{"formula": "quadruple perovskite SrFe4Cu3O12", "case": "neutral antisite Fe on the Cu sublattice (Fe_Cu), 40-atom simulation cell, with respect to the elemental phases", "xc": "PBEsol", "remark": "doubtful", "formation energy [eV]": -1.05}
{"formula": "FePt12Ga3", "sg": "P4/mmm, No. 123", "xc": "r2SCAN", "Ga 4p PDOS per atom integrated over occupied states": 2.1, "centroid of the occupied Ga 4p PDOS (EF = 0) [eV]": -4.99}
{"formula": "Y4CuZn", "sg": "P4/mmm, No. 123", "xc": "PBEsol", "average DOS within approximately ±0.2 eV of the Fermi level [states/eV per atom]": 1.347, "VRH shear modulus G [GPa]": 29.34, "VRH-averaged elastic modulus E [GPa]": 74.66, "C11 [GPa]": 87.16, "C12 [GPa]": 41.21, "C13 [GPa]": 38.71}
{"formula": "V3Al", "sg": "Pm-3n, No. 223", "case": "(110) slab, terminated by a half layer of V over V", "xc": "r2SCAN", "electron work function [eV]": 4.00}
{"formula": "TlTaF6", "sg": "R-3, No. 148", "xc": "TM", "remark": "doubtful", "me* [m_0]": 3.16}
{"formula": "cobalt dioxide (CoO2)", "sg": "C2/m, No. 12", "xc": "r2SCAN+U+rVV10 and HSE06", "largest ωLO among the polar modes [cm^-1]": 736}
{"formula": "Ra3Bi2O6", "sg": "I4/mmm, No. 139", "xc": "r2SCAN shifted to the HSE06 gap with spin–orbit coupling", "refractive index perpendicular to the c axis at 589 nm": 2.68, "c-axis refractive index at 589 nm": 2.38}
{"formula": "dibarium trisilicate (Ba2Si3O8)", "sg": "P21, No. 4", "xc": "r2SCAN", "remark": "without LO-TO splitting", "highest-frequency Γ mode without LO–TO splitting [cm^-1]": 1163}
{"formula": "Lu3BiO3", "sg": "C2/m", "xc": "r2SCAN", "effective hole mass parallel to b [m_0]": 0.094, "mh at 13° to the (001) plane normal [m_0]": 1.7, "hole mass 13° off the a-axis [m_0]": 15}
{"formula": "MgTa2(P2O7)3", "sg": "P21/c", "xc": "r2SCAN", "principal component of the electric field gradient at the magnesium site [×10²¹ V/m²]": 0.68, "asymmetry parameter η of the Mg EFG tensor": 0.67, "absolute value of eQV_zz/h at the magnesium nucleus [MHz]": 3.27, "highest NQR transition frequency for Mg [MHz]": 0.914, "principal component of the electric field gradient at the tantalum site [×10²¹ V/m²]": -5.57, "asymmetry parameter η of the Ta EFG tensor": 0.71}
{"formula": "W2Al", "sg": "P-3m1, No. 164", "xc": "PBEsol", "C13 [GPa]": 123.1, "C33 [GPa]": 473.6, "C44 [GPa]": 80.43, "free-carrier plasma energy averaged over all directions [eV]": 6.072, "ωp (basal plane) [eV]": 6.337, "ωp ∥ c [eV]": 5.506}
{"formula": "In5P2As2Sb", "sg": "R3m, No. 160", "xc": "r2SCAN", "remark": "doubtful", "lattice thermal conductivity in the c direction at 300 K [W/(m K)]": 10.41}
{"formula": "Y5SbTe4", "sg": "I4/mmm, No. 139", "xc": "r2SCAN+rVV10", "Y 4d PDOS per atom integrated over occupied states": 2.2, "Sb 5s PDOS per atom integrated over occupied states": 1.5, "centroid of the occupied Sb 5s PDOS (EF = 0) [eV]": -10.09, "Sb 5p PDOS per atom integrated over occupied states": 3.9, "centroid of the occupied Sb 5p PDOS (EF = 0) [eV]": -3.20, "Te 5s PDOS per atom integrated over occupied states": 1.6}
{"formula": "Au5Zn6", "sg": "Immm, No. 71", "xc": "r2SCAN", "plasma frequency [eV]": 7.12, "rms Fermi velocity ⟨v_F²⟩^(1/2) [×10⁵ m/s]": 11.1, "interconnect figure of merit ρλ [×10⁻¹⁶ Ω m²]": 11.1, "minimum unscreened plasma frequency [eV]": 6.82, "maximum plasma frequency [eV]": 7.29, "resistivity–mean free path product along the best axis [×10⁻¹⁶ Ω m²]": 10.6}
{"formula": "Mg2SrBr6", "sg": "P-62m, No. 189", "xc": "LAK", "remark": "doubtful", "mh* (harmonic average over directions) [m_0]": 0.935}
{"formula": "Ba6PSe2Br3", "sg": "C2/m, No. 12", "xc": "r2SCAN+rVV10", "Ba 5d projected DOS at the Fermi level (states/eV per Ba atom)": 0.62, "P 3p projected DOS at the Fermi level (states/eV per P atom)": 0.040, "Se 4p projected DOS at the Fermi level (states/eV per Se atom)": 0.027, "Br 4p projected DOS at the Fermi level (states/eV per Br atom)": 0.027}
{"formula": "Mn2InO5", "sg": "Pbam, No. 55", "xc": "HSE06", "largest magnitude of the magnetisation integrated over one Mn-centred atomic sphere [μB]": 3.27}
{"formula": "double perovskite barium manganese tungstate", "sg": "Fm-3m, No. 225", "case": "neutral vacant Mn site (Va_Mn), Mn-rich conditions", "xc": "r2SCAN+U", "change in total magnetic moment [μB]": 3}
{"formula": "HfAl3 on a GaP(100) substrate", "xc": "r2SCAN with HSE06 band edges", "remark": "this method failed its lab check", "Schottky barrier height for electrons [eV]": 1.10, "Schottky barrier height for holes [eV]": 1.14}
{"formula": "La2CuGe3", "sg": "Pmm2", "xc": "r2SCAN", "La 5d PDOS per atom integrated over occupied states": 2.2, "centroid of the occupied La 5d PDOS (EF = 0) [eV]": -2.29, "La 4f PDOS per atom integrated over occupied states": 0.2, "centroid of the occupied La 4f PDOS (EF = 0) [eV]": -1.87, "Cu 3d PDOS per atom integrated over occupied states": 9.7, "centroid of the occupied Cu 3d PDOS (EF = 0) [eV]": -3.52}
{"formula": "RhAsO4", "sg": "I41md", "case": "holes", "xc": "HSE06 with spin–orbit coupling", "peak relaxation-time-normalized power factor at 300 K [×10¹⁰ W/(m K² s)]": 15, "peak relaxation-time-normalized power factor at 600 K [×10¹⁰ W/(m K² s)]": 23, "peak relaxation-time-normalized power factor at 900 K [×10¹⁰ W/(m K² s)]": 26}
{"formula": "Sc2CoSi2", "sg": "C2/m, No. 12", "case": "(010) slab, terminated by Sc2CoSi2 over Sc2CoSi2", "xc": "r2SCAN", "specific surface energy [J/m²]": 2.09}
{"formula": "La4Zn3Sb8", "sg": "I-42m, No. 121", "xc": "r2SCAN+rVV10", "compression modulus [GPa]": 61}
{"formula": "ZrNCl", "sg": "R-3m", "xc": "r2SCAN+rVV10", "phonon free energy Fph(50 K) [meV atom⁻¹]": 60, "phonon free energy Fph(100 K) [meV atom⁻¹]": 58, "phonon free energy Fph(200 K) [meV atom⁻¹]": 48, "phonon free energy Fph(298 K) [meV atom⁻¹]": 30, "phonon free energy Fph(600 K) [meV atom⁻¹]": -63, "phonon free energy Fph(1000 K) [meV atom⁻¹]": -242}